First-principles data

Compound	Space group	Method	Result
MgGa2Ge2O8	No. 4	r2SCAN meta-GGA	unit-cell volume 327.9 Å³; number of atoms in the cell 26; volume per atom 12.61 Å³
CaOF	No. 12	optB88-vdW	unit-cell volume (Z = 4) 159.9 Å³